First-principles data

At the r²SCAN level, Cu2ZnSiS4 (010) (Pc) (CuZnS2-terminated, with SiS beneath) shows an E − E_VBM of occupied surface states of 0.11 eV and a mean tensile surface stress (τ_11 + τ_22)/2 of 0.0 N/m.

According to r2SCAN+U, the (11-3) surface of Y2CuFeO6 (P21/c) (ending in O over 3 O) has an E − E_VBM of occupied surface states of 0.32 eV, a lowest empty surface level below the bottom of the conduction band of 0.23 eV and a mean tensile surface stress (τ_11 + τ_22)/2 of 1.5 N/m.

According to r2SCAN+U, the (10-14) facet of MoF3 (molybdenum fluoride) (R-3c) (F-terminated, with MoF beneath) has an E − E_VBM of occupied surface states of 0.51 eV, a lowest empty surface level below the bottom of the conduction band of 0.75 eV and a mean tensile surface stress (τ_11 + τ_22)/2 of 0.5 N/m.

At the r²SCAN level, Sr6BiAl(BO3)6 (3-2-12) (R-3) (terminated by half a layer of O, with O, half a layer of O and O beneath) shows an E − E_VBM of occupied surface states of 0.66 eV, a lowest empty surface level below the bottom of the conduction band of 0.33 eV and a mean tensile surface stress (τ_11 + τ_22)/2 of -0.2 N/m.

According to r²SCAN, Y2Si4CN6 (001) (P21/c) (terminated by half a layer of N, with N beneath) has an E − E_VBM of occupied surface states of 0.50 eV, a lowest empty surface level below the bottom of the conduction band of 0.69 eV and a mean tensile surface stress (τ_11 + τ_22)/2 of 3.2 N/m.

According to r²SCAN, Mg2Si2AsP3 (100) (C2) (terminated by half a layer of P, with MgSi beneath) has an E − E_VBM of occupied surface states of 0.84 eV, a lowest empty surface level below the bottom of the conduction band of 0.41 eV and a mean tensile surface stress (τ_11 + τ_22)/2 of 1.3 N/m.

At the r²SCAN level, the (010) facet of LaBiO4 (lanthanum bismuth oxide) (C2/c) (terminated by 2 O, with La beneath) shows an E − E_VBM of occupied surface states of 0.26 eV and a mean tensile surface stress (τ_11 + τ_22)/2 of 1.1 N/m.

According to r2SCAN+rVV10, As2Se3 (101) (Pnma) (Se-terminated, with Se beneath) has an E − E_VBM of occupied surface states of 0.14 eV and a mean tensile surface stress (τ_11 + τ_22)/2 of 0.3 N/m.

According to r2SCAN+rVV10, the (110) facet of Rb2SnCl6 (rubidium tin chloride) (Fm-3m) (terminated by 2 Cl, with Rb2SnCl2 beneath) has an E − E_VBM of occupied surface states of 0.14 eV and a mean tensile surface stress (τ_11 + τ_22)/2 of 0.0 N/m.

According to r2SCAN+rVV10, the (011) facet of Ba4Fe3Se10 (barium iron selenide) (P21/c) (Se-terminated, with Ba and Se beneath) has an E − E_VBM of occupied surface states of 0.17 eV, a lowest empty surface level below the bottom of the conduction band of 0.17 eV and a mean tensile surface stress (τ_11 + τ_22)/2 of 0.3 N/m.

At the r2SCAN+U level, the (10-11) facet of La3MoO6 (lanthanum molybdenum oxide) (R-3) (terminated by half a layer of Mo, with O beneath) shows an E − E_VBM of occupied surface states of 0.15 eV, a lowest empty surface level below the bottom of the conduction band of 1.22 eV and a mean tensile surface stress (τ_11 + τ_22)/2 of -0.9 N/m.